{"formula": "Ba3Sc2Ge4O14", "sg": "C2", "xc": "r2SCAN", "bulk modulus [GPa]": 95}
{"formula": "TiMo", "sg": "Imma", "xc": "r2SCAN", "bulk modulus [GPa]": 172}